Formula	Space group	System	Functional	Optical constant n of the film at a wavelength of 193 nm	193 nm k value of the film
Al2Ti2TaNbO12	Cm, No. 8	gap: G0W0, wavelength: 193, period: 100, width: 30, height: 150	r2SCAN with the gap of G0W0@r2SCAN, with independent particles	2.44	1.25